At the r²SCAN+U level, hexagonal potassium hexafluoromanganate(IV) (K2MnF6) shows a CV at 50 K of 54.0 J/(mol K), a CV at 100 K of 106.2 J/(mol K), a CV at 200 K of 162.0 J/(mol K), a CV at 298 K of 188.1 J/(mol K), a CV at 600 K of 213.3 J/(mol K) and a CV at 1000 K of 220.5 J/(mol K).

At the DFT-r2SCAN level, Mg2MnSc2S6 in C2/m shows a CV at 50 K of 44 J/(mol K), a CV at 100 K of 135 J/(mol K), a CV at 200 K of 222 J/(mol K), a CV at 298 K of 249 J/(mol K), a CV at 600 K of 267 J/(mol K) and a CV at 1000 K of 272 J/(mol K).

At the DFT-r2SCAN level, CuInSeS in R3m, #160 shows a CV at 50 K of 36.0 J/(mol K), a CV at 100 K of 65.6 J/(mol K), a CV at 200 K of 88.0 J/(mol K), a CV at 298 K of 94.0 J/(mol K), a CV at 600 K of 98.4 J/(mol K) and a CV at 1000 K of 99.2 J/(mol K).

According to r²SCAN+U, NiSnTeO₆ in P-31c, #163 has a CV at 50 K of 15.3 J/(mol K), a CV at 100 K of 54.9 J/(mol K), a CV at 200 K of 123.3 J/(mol K), a CV at 298 K of 162.9 J/(mol K), a CV at 600 K of 205.2 J/(mol K) and a CV at 1000 K of 216.9 J/(mol K).

According to DFT-r2SCAN, Pd2P2O7 in C2/c has a CV at 50 K of 31 J/(mol K), a CV at 100 K of 75 J/(mol K), a CV at 200 K of 138 J/(mol K), a CV at 298 K of 179 J/(mol K), a CV at 600 K of 238 J/(mol K) and a CV at 1000 K of 258 J/(mol K).

According to r²SCAN+U, AgNiAuF₆ in P-31c, #163 has a CV at 50 K of 54.0 J/(mol K), a CV at 100 K of 111.6 J/(mol K), a CV at 200 K of 176.4 J/(mol K), a CV at 298 K of 199.8 J/(mol K), a CV at 600 K of 217.8 J/(mol K) and a CV at 1000 K of 222.3 J/(mol K).

At the DFT-r2SCAN level, SrSnV₂O₈ in C2/c, #15 shows a CV at 50 K of 42 J/(mol K), a CV at 100 K of 101 J/(mol K), a CV at 200 K of 178 J/(mol K), a CV at 298 K of 220 J/(mol K), a CV at 600 K of 271 J/(mol K) and a CV at 1000 K of 288 J/(mol K).

According to DFT-r2SCAN, CuAsTeO₆ in P-31c, #163 has a CV at 50 K of 32.4 J/(mol K), a CV at 100 K of 66.6 J/(mol K), a CV at 200 K of 129.6 J/(mol K), a CV at 298 K of 167.4 J/(mol K), a CV at 600 K of 207.0 J/(mol K) and a CV at 1000 K of 217.8 J/(mol K).

At the DFT-r2SCAN level, silver(III) oxide (Ag2O3) in Fdd2, #43 shows a CV at 50 K of 17.5 J/(mol K), a CV at 100 K of 42.0 J/(mol K), a CV at 200 K of 77.5 J/(mol K), a CV at 298 K of 97.0 J/(mol K), a CV at 600 K of 116.5 J/(mol K) and a CV at 1000 K of 121.5 J/(mol K).

According to DFT-r2SCAN, β-HfB₂O₅ has a CV at 50 K of 8.8 J/(mol K), a CV at 100 K of 30.4 J/(mol K), a CV at 200 K of 73.6 J/(mol K), a CV at 298 K of 108.8 J/(mol K), a CV at 600 K of 164.0 J/(mol K) and a CV at 1000 K of 184.8 J/(mol K).

According to DFT-r2SCAN, B₄TeO₈ in C2/c, #15 has a CV at 50 K of 14 J/(mol K), a CV at 100 K of 44 J/(mol K), a CV at 200 K of 110 J/(mol K), a CV at 298 K of 168 J/(mol K), a CV at 600 K of 261 J/(mol K) and a CV at 1000 K of 298 J/(mol K).

At the DFT-r2SCAN level, BiRh₃O₆ in Cmmm, #65 shows a CV at 50 K of 28 J/(mol K), a CV at 100 K of 71 J/(mol K), a CV at 200 K of 145 J/(mol K), a CV at 298 K of 188 J/(mol K), a CV at 600 K of 231 J/(mol K) and a CV at 1000 K of 242 J/(mol K).

According to DFT-r2SCAN, BaSr₁₁Al₄O₁₆F₄ in P422, #89 has a CV at 50 K of 155 J/(mol K), a CV at 100 K of 385 J/(mol K), a CV at 200 K of 626 J/(mol K), a CV at 298 K of 734 J/(mol K), a CV at 600 K of 846 J/(mol K) and a CV at 1000 K of 878 J/(mol K).

According to DFT-r2SCAN, ThOs₂Si₂ in I4/mmm, #139 has a CV at 50 K of 35.0 J/(mol K), a CV at 100 K of 66.5 J/(mol K), a CV at 200 K of 98.5 J/(mol K), a CV at 298 K of 111.0 J/(mol K), a CV at 600 K of 121.0 J/(mol K) and a CV at 1000 K of 123.5 J/(mol K).

At the DFT-r2SCAN level, Sb3O4F in P21/c shows a CV at 50 K of 44.8 J/(mol K), a CV at 100 K of 87.2 J/(mol K), a CV at 200 K of 136.8 J/(mol K), a CV at 298 K of 162.4 J/(mol K), a CV at 600 K of 188.0 J/(mol K) and a CV at 1000 K of 195.2 J/(mol K).

At the r²SCAN+U level, BiFeIn₂O₆ in R3, #146 shows a CV at 50 K of 37 J/(mol K), a CV at 100 K of 94 J/(mol K), a CV at 200 K of 170 J/(mol K), a CV at 298 K of 205 J/(mol K), a CV at 600 K of 237 J/(mol K) and a CV at 1000 K of 245 J/(mol K).

According to r²SCAN+U+rVV10, tungsten pentafluoride (WF5) in C2/c, #15 has a CV at 50 K of 37.8 J/(mol K), a CV at 100 K of 69.6 J/(mol K), a CV at 200 K of 104.4 J/(mol K), a CV at 298 K of 121.8 J/(mol K), a CV at 600 K of 141.0 J/(mol K) and a CV at 1000 K of 146.4 J/(mol K).

According to DFT-r2SCAN, AgCu₂SbS₄ in I-42m, #121 has a CV at 50 K of 68.8 J/(mol K), a CV at 100 K of 121.6 J/(mol K), a CV at 200 K of 170.4 J/(mol K), a CV at 298 K of 184.8 J/(mol K), a CV at 600 K of 196.0 J/(mol K) and a CV at 1000 K of 198.4 J/(mol K).

At the DFT-r2SCAN level, Nb₆AlTe in Pm-3, #200 shows a CV at 50 K of 48.8 J/(mol K), a CV at 100 K of 124.8 J/(mol K), a CV at 200 K of 175.2 J/(mol K), a CV at 298 K of 188.0 J/(mol K), a CV at 600 K of 196.8 J/(mol K) and a CV at 1000 K of 198.4 J/(mol K).

According to r²SCAN+U, CeCr(BO3)2 in R-3 has a CV at 50 K of 23 J/(mol K), a CV at 100 K of 62 J/(mol K), a CV at 200 K of 121 J/(mol K), a CV at 298 K of 158 J/(mol K), a CV at 600 K of 211 J/(mol K) and a CV at 1000 K of 233 J/(mol K).

According to DFT-r2SCAN, CaPd2Si2 in I4/mmm has a CV at 50 K of 29.5 J/(mol K), a CV at 100 K of 69.5 J/(mol K), a CV at 200 K of 104.0 J/(mol K), a CV at 298 K of 114.5 J/(mol K), a CV at 600 K of 122.0 J/(mol K) and a CV at 1000 K of 123.5 J/(mol K).

At the DFT-r2SCAN level, NaBa₃TaO₆ in R-3c, #167 shows a CV at 50 K of 59 J/(mol K), a CV at 100 K of 129 J/(mol K), a CV at 200 K of 202 J/(mol K), a CV at 298 K of 234 J/(mol K), a CV at 600 K of 263 J/(mol K) and a CV at 1000 K of 270 J/(mol K).

According to DFT-r2SCAN, Ca₂Ge₇O₁₆ in P-4b2, #117 has a CV at 50 K of 52 J/(mol K), a CV at 100 K of 165 J/(mol K), a CV at 200 K of 338 J/(mol K), a CV at 298 K of 440 J/(mol K), a CV at 600 K of 562 J/(mol K) and a CV at 1000 K of 600 J/(mol K).

According to DFT-r2SCAN, Sr2AgCuO4 in P4/mmm has a CV at 50 K of 36.8 J/(mol K), a CV at 100 K of 93.6 J/(mol K), a CV at 200 K of 152.0 J/(mol K), a CV at 298 K of 173.6 J/(mol K), a CV at 600 K of 192.0 J/(mol K) and a CV at 1000 K of 196.8 J/(mol K).